Calculated properties

With DFT-PBEsol, we obtain for MgSc5Ni3Ag3 (space group Imm2) a unit cell volume of 411.2 Å³, a number of atoms in the cell of 24 and a volume per atom of 17.14 Å³.

Calculations on InNb<sub>2</sub>C MAX phase (space group P6<sub>3</sub>/mmc) with DFT-PBEsol yield a unit cell volume of 123.8 Å³, a number of formula units Z of 2 and a volume per atom of 15.47 Å³.

With DFT-PBEsol, we obtain for MgGeO<sub>3</sub> (space group C2/m) a unit cell volume of 220.1 Å³ and a number of formula units Z of 4.

With DFT-r2SCAN, we obtain for ZnKP<sub>3</sub>O<sub>9</sub> (space group R3) a unit cell volume (hexagonal axes, 42 atoms) of 643.9 Å³.

With DFT-PBEsol, we obtain for Zn<sub>2</sub>NiCoSc<sub>2</sub> (space group C2/m) a unit cell volume (Z = 2) of 173.3 Å³ and a volume per atom of 14.44 Å³.

With DFT-r2SCAN, we obtain for MnPuH<sub>8</sub> (space group Fm-3m) a unit cell volume of 264.4 Å³ and a number of atoms in the cell of 40.

With DFT-r2SCAN, we obtain for ZrSc<sub>3</sub>O (space group Cm) a unit cell volume of 384.0 Å³ and a number of atoms in the cell of 20.

Calculations on InZnGeN<sub>3</sub> (space group P6<sub>1</sub>) with DFT-r2SCAN yield a unit cell volume of 454.0 Å³ and a number of atoms in the cell of 36.

With DFT-r2SCAN, we obtain for Ba<sub>2</sub>Mg<sub>2</sub>P<sub>2</sub>O<sub>11</sub>Se (space group P2<sub>1</sub>/c) a unit cell volume of 1041 Å³, a number of formula units Z of 4 and a volume per atom of 14.46 Å³.

With DFT-r2SCAN, we obtain for D022 Ni<sub>3</sub>V (space group I4/mmm) a unit cell volume of 86.85 Å³ and a number of formula units Z of 2.

With DFT-PBE, we obtain for In<sub>2</sub>SbAs (space group I-42d) a unit cell volume of 526.7 Å³, a number of atoms in the cell of 16 and a volume per atom of 32.92 Å³.

With LAK, we obtain for D019 Al<sub>3</sub>Y (space group P6<sub>3</sub>/mmc) a unit cell volume (8 atoms) of 158.9 Å³ and a volume per atom of 19.86 Å³.